Calculated properties

compound & space group & system & method & remark & result \\
\hline
C4H5LiO6 & P21 & electrons & r2SCAN+SOC & The electrons are so heavy that they may hop rather than move in bands, which the calculation assumes & Seebeck coefficient at 900 K (doping 1e+18 per cm³) -825 μV/K; Seebeck coefficient at 900 K (doping 1e+19 per cm³) -626 μV/K; Seebeck coefficient at 900 K (doping 1e+20 per cm³) -427 μV/K; Seebeck coefficient at 900 K (doping 1e+21 per cm³) -224 μV/K \\
Bi2S3 & C2/m & holes & r2SCAN+SOC & The undoped crystal's own electrons and holes change the coefficient by 10 μV/K or more up to 10¹⁹ per cm³ at 600 K and up to 10²⁰ at 900 K, and the second set's often at heavier doping and lower temperature too. Those values, of which some even have their sign reversed, hang on the gap, and on giving electrons and holes the same relaxation time. r2SCAN usually makes a gap too narrow. HSE06 gives these bands a gap of 0.62 eV & Seebeck coefficient at 900 K (doping 1e+18 per cm³) -133 μV/K; Seebeck coefficient at 900 K (doping 1e+19 per cm³) 70 μV/K; Seebeck coefficient at 900 K (doping 1e+20 per cm³) 269 μV/K; Seebeck coefficient at 900 K (doping 1e+21 per cm³) 120 μV/K \\
rhombohedral rubidium hexafluoroarsenate & R-3, rhombohedral & electrons in the conduction band & r2SCAN+SOC & - & Seebeck coefficient at 900 K (doping 1e+18 per cm³) -622 μV/K; Seebeck coefficient at 900 K (doping 1e+19 per cm³) -424 μV/K; Seebeck coefficient at 900 K (doping 1e+20 per cm³) -232 μV/K; Seebeck coefficient at 900 K (doping 1e+21 per cm³) -77 μV/K \\
tetragonal CsLiBr2 & P4/nmm, tetragonal & electrons in the conduction band & HSE06+SOC & - & Seebeck coefficient at 900 K (doping 1e+18 per cm³) -505 μV/K; Seebeck coefficient at 900 K (doping 1e+19 per cm³) -310 μV/K; Seebeck coefficient at 900 K (doping 1e+20 per cm³) -135 μV/K \\
orthorhombic Ca3InAs2N & Immm, orthorhombic & electrons in the conduction band & HSE06+SOC & - & Seebeck coefficient at 900 K (doping 1e+18 per cm³) -97 μV/K; Seebeck coefficient at 900 K (doping 1e+19 per cm³) -128 μV/K; Seebeck coefficient at 900 K (doping 1e+20 per cm³) -128 μV/K \\
monoclinic Cd2Ge2AsP3 & C2, monoclinic & holes in the valence band & HSE06+SOC & - & Seebeck coefficient at 900 K (doping 1e+18 per cm³) 634 μV/K; Seebeck coefficient at 900 K (doping 1e+19 per cm³) 439 μV/K; Seebeck coefficient at 900 K (doping 1e+20 per cm³) 259 μV/K; Seebeck coefficient at 900 K (doping 1e+21 per cm³) 121 μV/K \\
CaZnO2 & Pnma & electrons & HSE06+SOC & - & Seebeck coefficient at 900 K (doping 1e+18 per cm³) -508 μV/K; Seebeck coefficient at 900 K (doping 1e+19 per cm³) -312 μV/K; Seebeck coefficient at 900 K (doping 1e+20 per cm³) -136 μV/K \\
BaThBr6 & Pmma & electrons & r2SCAN+SOC & The electrons are so heavy that they may hop rather than move in bands, which the calculation assumes & Seebeck coefficient at 900 K (doping 1e+18 per cm³) -825 μV/K; Seebeck coefficient at 900 K (doping 1e+19 per cm³) -627 μV/K; Seebeck coefficient at 900 K (doping 1e+20 per cm³) -429 μV/K; Seebeck coefficient at 900 K (doping 1e+21 per cm³) -232 μV/K \\
CdInSbSe & R3m & electrons & r2SCAN+SOC & The undoped crystal's own electrons and holes change the coefficient by 10 μV/K or more up to 10¹⁸ per cm³ at 300 K, up to 10¹⁹ at 600 K and up to 10¹⁹ at 900 K, and the second set's often at heavier doping and lower temperature too. Those values hang on the gap, and on giving electrons and holes the same relaxation time. r2SCAN usually makes a gap too narrow. HSE06 gives these bands a gap of 0.18 eV & Seebeck coefficient at 900 K (doping 1e+18 per cm³) -34 μV/K; Seebeck coefficient at 900 K (doping 1e+19 per cm³) -87 μV/K; Seebeck coefficient at 900 K (doping 1e+20 per cm³) -69 μV/K \\
tetragonal In2GaAs3 & I-4m2, tetragonal & holes in the valence band & HSE06+SOC & - & Seebeck coefficient at 900 K (doping 1e+18 per cm³) 106 μV/K; Seebeck coefficient at 900 K (doping 1e+19 per cm³) 406 μV/K; Seebeck coefficient at 900 K (doping 1e+20 per cm³) 235 μV/K; Seebeck coefficient at 900 K (doping 1e+21 per cm³) 101 μV/K \\
orthorhombic BaZn2O3 & Immm, orthorhombic & electrons in the conduction band & HSE06+SOC & - & Seebeck coefficient at 900 K (doping 1e+18 per cm³) -493 μV/K; Seebeck coefficient at 900 K (doping 1e+19 per cm³) -298 μV/K; Seebeck coefficient at 900 K (doping 1e+20 per cm³) -126 μV/K \\
scheelite-type praseodymium arsenate & - & electrons in the conduction band & r2SCAN+SOC & - & Seebeck coefficient at 900 K (doping 1e+18 per cm³) -772 μV/K; Seebeck coefficient at 900 K (doping 1e+19 per cm³) -574 μV/K; Seebeck coefficient at 900 K (doping 1e+20 per cm³) -377 μV/K; Seebeck coefficient at 900 K (doping 1e+21 per cm³) -185 μV/K \\
trigonal Sn2Sb2Te4S & P-3m1, trigonal & holes in the valence band & HSE06+SOC & - & Seebeck coefficient at 900 K (doping 1e+19 per cm³) 195 μV/K; Seebeck coefficient at 900 K (doping 1e+20 per cm³) 220 μV/K \\
Al2SiSe & I-42d & holes & r2SCAN+SOC & - & Seebeck coefficient at 900 K (doping 1e+18 per cm³) 765 μV/K; Seebeck coefficient at 900 K (doping 1e+19 per cm³) 568 μV/K; Seebeck coefficient at 900 K (doping 1e+20 per cm³) 371 μV/K; Seebeck coefficient at 900 K (doping 1e+21 per cm³) 181 μV/K \\
trigonal strontium zinc oxide & P3121, trigonal & electrons in the conduction band & HSE06+SOC & - & Seebeck coefficient at 900 K (doping 1e+18 per cm³) -512 μV/K; Seebeck coefficient at 900 K (doping 1e+19 per cm³) -316 μV/K; Seebeck coefficient at 900 K (doping 1e+20 per cm³) -138 μV/K \\
tetragonal NbSiSb & P4/nmm, tetragonal & electrons in the conduction band & r2SCAN+SOC & The undoped crystal's own electrons and holes change the coefficient by 10 μV/K or more up to 10²¹ per cm³ at 300 K, up to 10²¹ at 600 K and up to 10²¹ at 900 K, and the second set's often at heavier doping and lower temperature too. Those values hang on the overlap, and on giving electrons and holes the same relaxation time. HSE06 gives these bands no gap & Seebeck coefficient at 900 K (doping 1e+18 per cm³) -8 μV/K; Seebeck coefficient at 900 K (doping 1e+19 per cm³) -8 μV/K; Seebeck coefficient at 900 K (doping 1e+20 per cm³) -9 μV/K; Seebeck coefficient at 900 K (doping 1e+21 per cm³) -12 μV/K \\
monoclinic PZO & Cm, monoclinic & electrons in the conduction band & r2SCAN+SOC & - & Seebeck coefficient at 900 K (doping 1e+18 per cm³) -534 μV/K; Seebeck coefficient at 900 K (doping 1e+19 per cm³) -337 μV/K; Seebeck coefficient at 900 K (doping 1e+20 per cm³) -159 μV/K \\
orthorhombic Sr2Pd3P3 & Immm, orthorhombic & holes in the valence band & r2SCAN+SOC & The undoped crystal's own electrons and holes change the coefficient by 10 μV/K or more up to 10²¹ per cm³ at 300 K, up to 10²¹ at 600 K and up to 10²¹ at 900 K, and the second set's often at heavier doping and lower temperature too. Those values, of which some even have their sign reversed, hang on the overlap, and on giving electrons and holes the same relaxation time. r2SCAN can close a real gap & Seebeck coefficient at 900 K (doping 1e+18 per cm³) -2 μV/K; Seebeck coefficient at 900 K (doping 1e+19 per cm³) -2 μV/K; Seebeck coefficient at 900 K (doping 1e+20 per cm³) -2 μV/K \\
orthorhombic barium trisulfide & P21212, orthorhombic & electrons in the conduction band & r2SCAN+SOC & - & Seebeck coefficient at 900 K (doping 1e+18 per cm³) -591 μV/K; Seebeck coefficient at 900 K (doping 1e+19 per cm³) -397 μV/K; Seebeck coefficient at 900 K (doping 1e+20 per cm³) -211 μV/K; Seebeck coefficient at 900 K (doping 1e+21 per cm³) -92 μV/K \\
hexagonal YbMgGa4 & P-6m2, hexagonal & holes in the valence band & r2SCAN+SOC & The undoped crystal's own electrons and holes change the coefficient by 10 μV/K or more up to 10²¹ per cm³ at 300 K, up to 10²¹ at 600 K and up to 10²¹ at 900 K, and the second set's often at heavier doping and lower temperature too. Those values, of which some even have their sign reversed, hang on the overlap, and on giving electrons and holes the same relaxation time. r2SCAN can close a real gap. HSE06 gives these bands no gap & Seebeck coefficient at 900 K (doping 1e+18 per cm³) -64 μV/K; Seebeck coefficient at 900 K (doping 1e+19 per cm³) -64 μV/K; Seebeck coefficient at 900 K (doping 1e+20 per cm³) -64 μV/K; Seebeck coefficient at 900 K (doping 1e+21 per cm³) -69 μV/K \\
monoclinic Pb2CdUO6 & P21/c, monoclinic & electrons in the conduction band & r2SCAN+SOC & The undoped crystal's own electrons and holes change the coefficient by 10 μV/K or more up to 10¹⁸ per cm³ at 900 K, and the second set's often at heavier doping and lower temperature too. Those values hang on the gap, and on giving electrons and holes the same relaxation time. r2SCAN usually makes a gap too narrow. HSE06 gives these bands a gap of 2.98 eV; The electrons are so heavy that they may hop rather than move in bands, which the calculation assumes & Seebeck coefficient at 900 K (doping 1e+18 per cm³) -772 μV/K; Seebeck coefficient at 900 K (doping 1e+19 per cm³) -625 μV/K; Seebeck coefficient at 900 K (doping 1e+20 per cm³) -426 μV/K; Seebeck coefficient at 900 K (doping 1e+21 per cm³) -223 μV/K \\
monoclinic lead sesquioxide & P21/c, monoclinic & holes in the valence band & HSE06+SOC & - & Seebeck coefficient at 900 K (doping 1e+18 per cm³) 758 μV/K; Seebeck coefficient at 900 K (doping 1e+19 per cm³) 560 μV/K; Seebeck coefficient at 900 K (doping 1e+20 per cm³) 362 μV/K; Seebeck coefficient at 900 K (doping 1e+21 per cm³) 167 μV/K \\
rhombohedral germanium triphosphide & R-3m, rhombohedral & holes in the valence band & HSE06+SOC & - & Seebeck coefficient at 900 K (doping 1e+18 per cm³) 8 μV/K; Seebeck coefficient at 900 K (doping 1e+19 per cm³) 8 μV/K; Seebeck coefficient at 900 K (doping 1e+20 per cm³) 8 μV/K; Seebeck coefficient at 900 K (doping 1e+21 per cm³) 6 μV/K \\
orthorhombic GeOF2 & Pnna, orthorhombic & electrons in the conduction band & r2SCAN+SOC & - & Seebeck coefficient at 900 K (doping 1e+18 per cm³) -577 μV/K; Seebeck coefficient at 900 K (doping 1e+19 per cm³) -380 μV/K; Seebeck coefficient at 900 K (doping 1e+20 per cm³) -192 μV/K \\